| Formula | Symmetry | Theory | Remark | Result |
|---|---|---|---|---|
| MgSnF6 | P312 | HSE06+BSE | - | binding energy of the first direct exciton 2.632 eV; first bright exciton energy E$_{X}$ 5.115 eV; 589 nm refractive index with excitonic contributions included 1.472 |
| AlInAs$_{2}$ (112) [zincblende (110)]/Bi$_{2}$O$_{2}$Se (103) interface | - | r²SCAN+rVV10 | - | work per unit area to separate the interface into two free surfaces 1.12 J/m²; smallest cross-interface atomic separation 1.76 Å; interface dipole 0.420 eV |
| Ag$_{4}$Cd$_{6}$In$_{7}$Li$_{3}$S$_{20}$ | I$\bar{4}$, #82 | r²SCAN | - | net magnetization 0.00 Bohr magnetons per atom |
| Na4H2O2BrCl | Pm | LDA | doubtful | directionally averaged hole effective mass (harmonic mean) 1.067 m₀ |